DFT-PBEsol run on SrCaTl (Pnma) finished: magnetic moment per formula unit = 0.00 μB
r²SCAN+U run on Cr2Ta4O13 (C2/m) finished: total magnetic moment = 0.00 μB/formula unit
r²SCAN+D4 run on N3S4Cl (Fmm2) finished: magnetic moment per formula unit = 0.00 μB
DFT (r2SCAN) run on MgCd2Tl (Fm-3m) finished: magnetic moment per formula unit = 0.00 μB
BEEF-vdW run on EuGa (C2/m) (remark: other calculations of this phase find no net moment) finished: total magnetic moment = 6.98 μB/formula unit
DFT (r2SCAN) run on Co2TaN3 (Cmc21) finished: net moment per formula unit = 0.00 μB
DFT (r2SCAN) run on Cs2RbAl3Si3 (P63/mcm) finished: magnetic moment = 0.00 μB/formula unit
r²SCAN+rVV10 run on MnAl2Sb2Te (P3m1) finished: net moment per formula unit = 0.00 μB